Simulation summary

When CoMnV4O12 (space group P1) is calculated with r2SCAN+U, the calculated slope of the minimum direct gap vs. ln(V/V_0) is 4.93 eV, the fractional change in magnetic moment per fractional change in volume is -0.08 and the bulk modulus −V(∂P/∂V) is 58.0 GPa.
When Rb2Hg3Sn2S8 (space group P21/c) is calculated with r2SCAN+rVV10, the calculated slope of the minimum direct gap vs. ln(V/V_0) is 1.40 eV and the bulk modulus −V(∂P/∂V) is 19.4 GPa.
When LiNi2P3O10 (space group P21/m) is calculated with r2SCAN+U, the calculated slope of the minimum direct gap vs. ln(V/V_0) is -2.90 eV, the fractional change in magnetic moment per fractional change in volume is 0.01 and the bulk modulus −V(∂P/∂V) is 117 GPa.